First-principles data

formula & symmetry & method & result \\
\hline
Ti$_{4}$CoRh & P4/mmm & r2SCAN & distance between the nearest titanium and cobalt atoms 2.60 Å; distance between the nearest titanium and rhodium atoms 2.67 Å \\
Hf$_{4}$ZnN$_{2}$ & Cmcm & r2SCAN & distance between the nearest hafnium and nitrogen atoms 2.24 Å; distance between the nearest hafnium and zinc atoms 2.65 Å \\